DFT results

## tetragonal BaAg2SiTe4 in No. 121
HSEsol results
calculated minimum direct energy gap: 0.59 eV
calculated SOC-corrected band gap: 0.61 eV
density ρ: 5.96 g/cm3
E_hull (compound itself excluded from the hull): 6 meV atom⁻¹

## monoclinic Ba2Mn(AsO4)2 in No. 14
r2SCAN+U results
calculated minimum direct energy gap: 3.07 eV

## Ba4SbAsO in I4mm
HSE06 results
calculated minimum direct energy gap: 1.20 eV
calculated SOC-corrected band gap: 1.04 eV
calculated min. direct gap (incl. SOC): 1.04 eV

## Lu2MgS4 thiospinel
HSE06 results
calculated minimum direct energy gap: 2.86 eV
calculated SOC-corrected band gap: 2.80 eV

## RbVO2(SO4) in P212121
HSE06 results
calculated minimum direct energy gap: 3.15 eV
calculated SOC-corrected band gap: 3.15 eV

## tetragonal NaAgCu2Cl4 (sodium silver copper chloride) in No. 121
HSE06 results
calculated minimum direct energy gap: 2.61 eV
calculated SOC-corrected band gap: 2.54 eV

## rhombohedral AgBiO2 (silver bismuth oxide) in No. 166
HSE06 results
calculated minimum direct energy gap: 3.04 eV

## cubic LiAg3TiSe4 (lithium silver titanium selenide) in No. 215
r2SCAN+rVV10 results
calculated minimum direct energy gap: 1.79 eV